DFT results

| formula | symmetry | functional | result |
|---|---|---|---|
| H4K2Zn | Pnma, No. 62 | DFT (r2SCAN) | C11 34.4 GPa; C12 11.0 GPa; C13 12.3 GPa; C22 37.0 GPa; C23 8.9 GPa; C33 35.3 GPa |
| Mn2Ni3Rh3 | Pmmm, No. 47 | DFT (r2SCAN) | C44 133 GPa; C55 137 GPa; C66 126 GPa |
| Ca2In3 | Fdd2, No. 43 | DFT (r2SCAN) | C11 66.9 GPa; C12 32.2 GPa; C13 21.4 GPa; C22 60.7 GPa; C23 27.1 GPa; C33 71.7 GPa |
| NNb3V3 | Fd-3m, No. 227 | DFT (r2SCAN) | C11 353 GPa; C12 155 GPa; C44 90.4 GPa |